First-principles data

According to HSE06, NaCoS2 in R-3m has a calculated E_g^dir of 2.70 eV.
At the PBE level, rock-salt CaTe in Fm-3m shows a calculated E_g^dir of 2.64 eV.
According to HSE06, antiperovskite SnCa₃O in Pm-3m has a calculated E_g^dir of 0.37 eV.
At the r2SCAN+rVV10 level, BaSb in P63/mmc shows a calculated E_g^dir of 0.40 eV.
According to HSE06, Li2SrO2 in P-3m1 has a calculated E_g^dir of 6.01 eV.
At the HSEsol level, AuCsBrCl₂ in I4/mmm shows a calculated E_g^dir of 1.72 eV, a ρ of 5.04 g/cc and an energy relative to the most stable decomposition products of 12 meV per atom.
At the HSE06 level, scheelite-type hafnium(IV) silicate shows a calculated E_g^dir of 6.90 eV.
According to HSE06, Hg₂P₂Se₆ in P-1 has a calculated E_g^dir of 1.81 eV.
According to r2SCAN+rVV10, BeNaP in P-6m2 has a calculated E_g^dir of 2.08 eV.
At the HSE06 level, BeMgSbN₃ in P2₁ shows a calculated E_g^dir of 2.97 eV.
At the HSE06 level, CaSrGe in Pnma shows a calculated E_g^dir of 0.67 eV.
At the PBE level, NbAgCs₂Se₄ in Fddd shows a calculated E_g^dir of 1.96 eV.
At the r2SCAN+U+rVV10 level, Mn₄Cs₃Sb₂Cl₁₇ in P-3m1 shows a calculated E_g^dir of 2.24 eV.
At the r2SCAN+U level, permanganate of potash (KMnO₄) in I4₁/a shows a calculated E_g^dir of 2.19 eV.
According to HSE06, LuNa₃F₆ in R3 has a calculated E_g^dir of 8.69 eV.
At the HSE06 level, trisilver phosphate (Ag₃PO₄) in Pmn2₁ shows a calculated E_g^dir of 1.88 eV.